DFT results

We ran r2SCAN on lithium aluminum telluride (P3m1, #156) and found that its volume is 26.6 Å³ per atom.

When a (110) slab of Sc-Ru-Rh compound Sc₅Ru₄Rh (P4/mmm, #123) (4.5 Å film) is calculated with r²SCAN+SOC, the density of states within about 0.2 eV of the Fermi level is 0.738 states/eV per atom.

We ran r²SCAN+U on silver copper iron oxide (AgCuFeO₄) (C2/m, #12) and found that its energy above hull is 104 meV/atom and its density is 5.91 g/cm³.

We ran r2SCAN on the W-Mo-Rh-Pt compound WMoRhPt (Pmmm, #47) and found that its lowest optical phonon at the zone centre (negative if imaginary) is 104.6 cm⁻¹, its electron-phonon coupling constant λ is 0.570 and its electrons' mean free path at 300 K is 7.050 nm.

When Sr3LaMnCrO8 (Amm2) (at 600 K) is calculated with r²SCAN+U, the lattice thermal conductivity (a) is 3.2 W/(m K), the lattice thermal conductivity (b) is 3.2 W/(m K) and the lattice thermal conductivity (c) is 2.7 W/(m K).

We ran r²SCAN+U on YNi₂SbO₆ (R3, #146) and found that its rms displacement along one axis at 0 K (Y) is 0.035 Å, its rms displacement along one axis at 0 K (Ni) is 0.039 Å, its rms displacement along one axis at 0 K (Sb) is 0.028 Å and its rms displacement along one axis at 0 K (O) is 0.053 Å.

We ran r²SCAN+rVV10 on UO2Br (Cmcm) and found that its largest spin moment within a sphere is 0.87 μB.

We ran r²SCAN+rVV10 on ordered W₀.₅Mo₀.₅Se₂ (P6̄m2, #187) (at 600 K) and found that its median free path (heat carriers) is 62 nm, its median speed (heat carriers) is 2.7 km/s and its median lifetime (heat carriers) is 19 ps.

We ran r²SCAN+U on CoMnSeO₆ (C2/c, #15) (at 300 K) and found that its median free path (heat carriers) is 48 nm, its median speed (heat carriers) is 4.1 km/s and its median lifetime (heat carriers) is 11 ps.

When ScTi2ZnN (P4/mmm) is calculated with r2SCAN, the mean Bader charge (Sc) is 1.49 e, the mean Bader charge (Ti) is 1.18 e, the mean Bader charge (Zn) is -1.76 e and the mean Bader charge (N) is -2.08 e.

When a film of Gd₃Ga₅O₁₂(110) on La₂O₂Te(103) is calculated with r²SCAN+rVV10, the work of separation is 1.35 J/m², the shortest distance across is 1.90 Å and the interface dipole is -0.33 eV.

We ran r²SCAN+rVV10 on Ga₄GeSb₂Te (I4̄2m, #121) (at 300 K) and found that its cubic forces at classical thermal displacements percent of harmonic is 17, its four phonon percent of heat carrying phonons scattering is 11 and its tunnelling percent of conductivity is 1.

When the Sc-Co-Sn compound Sc₅Co₄Sn (P4/mmm, #123) is calculated with r2SCAN, the colour CIELAB (L*) is 75, the colour CIELAB (a*) is 0.00, the colour CIELAB (b*) is -3 and the colour CIELAB (C*) is 3.

We ran SevenNet-0 (machine-learned potential) on KLiPtF6 (P312) and found that its bulk modulus is 28 GPa.

We ran r2SCAN on the Hf-Ir-Zn compound Hf₄Ir₅Zn (P4/mmm, #123) and found that its states at the Fermi level per eV per atom of its element (Hf 5d) is 0.44, its states at the Fermi level per eV per atom of its element (Ir 5d) is 0.48 and its states at the Fermi level per eV per atom of its element (Zn 3d) is 0.007.

When the Zr-Au-Zn compound Zr₂Au₄Zn₃ (C2/m, #12) is calculated with r2SCAN, the nearest neighbours (Zn–Zn) is 2.40 Å, the nearest neighbours (Au–Zn) is 2.61 Å and the nearest neighbours (Zr–Au) is 2.79 Å.

When a film of ThN(110) on CuAlS₂(110) is calculated with r²SCAN+rVV10 (remark: this method failed a lab check: work of separation), the work of separation is 2.37 J/m².

We ran r²SCAN with HSE06 band edges on an O vacancy (VO) in wolframite-type gallium tantalate (site 4g at 0.23 0.11 0.92) and found that its zero phonon line (hole capture at charge 0) is 3.49 eV, its relaxation energy (hole capture at charge 0) is 1.68 eV, its mean phonon energy (hole capture at charge 0) is 42 meV, its lower bound on the Huang Rhys factor (hole capture at charge 0) is 39.6, its classical barrier to nonradiative capture (hole capture at charge 0) is 0.49 eV and its emission peak if radiative (hole capture at charge 0) is 1.82 eV.

We ran r2SCAN on calcium rhodium indium silicide (Ca₂Rh₅InSi₂) (P4/mbm, #127) and found that its states at the Fermi level per eV per atom of its element (Ca 3d) is 0.14, its states at the Fermi level per eV per atom of its element (Rh 4d) is 0.40, its states at the Fermi level per eV per atom of its element (In 5s) is 0.025, its states at the Fermi level per eV per atom of its element (In 5p) is 0.37 and its states at the Fermi level per eV per atom of its element (Si 3p) is 0.18.

We ran r2SCAN on Y₂S₂Te (Immm, #71) and found that its theoretical band gap is 2.23 eV.

When a Bi₂Se₃/phosphorene van der Waals heterostructure is calculated with HSE06 with r²SCAN's spin-orbit shift (remark: unreliable, as it has next to no gap), the theoretical lower sheet's gap is 1.55 eV.

When TaIr2Cu (P4/mmm) (on the lattice of TaCo2Cu) is calculated with r2SCAN, the density of states within about 0.2 eV of the Fermi level is 0.129 states/eV per atom, the Drude plasma energy (mean over directions) is 4.167 eV, the Drude plasma energy (in the basal plane) is 4.301 eV, the Drude plasma energy (along c) is 3.884 eV, the resistivity times mean free path, ρλ (mean over directions) is 23.45 10⁻¹⁶ Ω m² and the resistivity times mean free path, ρλ (in the basal plane) is 22.18 10⁻¹⁶ Ω m².

We ran r2SCAN on Y6PtCu2 (Immm) and found that its reflectance (450 nm) is 55 %, its reflectance (550 nm) is 59 %, its reflectance (633 nm) is 58 % and its reflectance (650 nm) is 58 %.

We ran r2SCAN on titanium copper nickel boride (Ti₂Cu₄Ni₂B) (I4/mmm, #139) and found that its theoretical band gap is 0.00 eV.